Computed values

tetragonal ZrO₂ (100) on top of Ge (111), lattice match 2 was studied in r²SCAN+rVV10 with HSE06 band edges, where its valence band offset Ev(ZrO₂) − Ev(Ge) equals -4.43 eV and its conduction band offset Ec(ZrO₂) − Ec(Ge) equals 0.589 eV. In the lab, the interface of Ge with ZrO2 shows a valence band offset of 3.36 eV (Ge's edge is the higher, film, oxide grown by PLD, XPS) and a conduction band offset of 1.79 eV (ZrO2's edge is the higher, film, oxide grown by PLD, XPS).
Within r²SCAN+rVV10 with HSE06 band edges, Ge (111) on top of RuSi (100) is found to have a valence band offset Ev(Ge) − Ev(RuSi) of 0.0941 eV and a conduction band offset Ec(Ge) − Ec(RuSi) of 0.0687 eV.
Within r²SCAN+rVV10 with HSE06 band edges, CaMg₂Bi₂ (0001) on top of CaCd₂P₂ (0001) is found to have a valence band offset Ev(CaMg₂Bi₂) − Ev(CaCd₂P₂) of 0.91 eV.
Within r²SCAN+rVV10 with HSE06 band edges, AlAs (110) on top of Bi₂GeO₅ (100) is found to have a valence band offset Ev(AlAs) − Ev(Bi₂GeO₅) of 2.55 eV.
Bi₂O₂Se (101) on top of MgSe (100) was studied in r²SCAN+rVV10 with HSE06 band edges, where its valence band offset Ev(Bi₂O₂Se) − Ev(MgSe) equals -0.16 eV.
Within r²SCAN+rVV10 with HSE06 band edges, Fd-3m Si(100) on I4/mmm K2UO4(001) is found to have a valence band offset Ev(Si) − Ev(K₂UO₄) of 2.15 eV and a conduction band offset Ec(Si) − Ec(K₂UO₄) of -0.0218 eV.
CuGaSe₂ (110) on top of ZnSe (110) was studied in r²SCAN+rVV10 with dielectric-dependent hybrid r²SCAN band edges, where its valence band offset Ev(CuGaSe₂) − Ev(ZnSe) equals 1.04 eV. Experiment gives the interface of ZnSe with CuGaSe2 (chalcopyrite) a valence band offset of 0.6 eV (in size, XPS).
B₆O (011̄2) on top of tetragonal HfO₂ (100) was studied in r²SCAN+rVV10 with HSE06 band edges, where its valence band offset Ev(B₆O) − Ev(HfO₂) equals 2.44 eV and its conduction band offset Ec(B₆O) − Ec(HfO₂) equals -1.06 eV.
HoNiSb (110) on top of CuInS₂ (110) was studied in r²SCAN+rVV10 with HSE06 band edges (remark: 4f levels left out), where its valence band offset Ev(HoNiSb) − Ev(CuInS₂) equals 0.73 eV and its conduction band offset Ec(HoNiSb) − Ec(CuInS₂) equals -0.04 eV.
SnS₂ (0001) on top of GaF₃ (0001) was studied in r²SCAN+rVV10 with HSE06 band edges, where its valence band offset Ev(SnS₂) − Ev(GaF₃) equals 6.18 eV and its conduction band offset Ec(SnS₂) − Ec(GaF₃) equals 0.706 eV.
Within r²SCAN+rVV10 with dielectric-dependent hybrid r²SCAN band edges, cubic GaN (100) on top of SiC (100) [F4̄3m], lattice match 2 is found to have a valence band offset Ev(GaN) − Ev(SiC) of -0.48 eV. When the interface of SiC with GaN is measured, the valence band offset is 1.02 eV (in size, on 6H-SiC, type-II).
Fd-3m La2Zr2O7(110) on Pm-3m BaZrO3(110) was studied in r²SCAN+rVV10 with HSE06 band edges, where its valence band offset Ev(La₂Zr₂O₇) − Ev(BaZrO₃) equals 0.02 eV and its conduction band offset Ec(La₂Zr₂O₇) − Ec(BaZrO₃) equals 0.89 eV.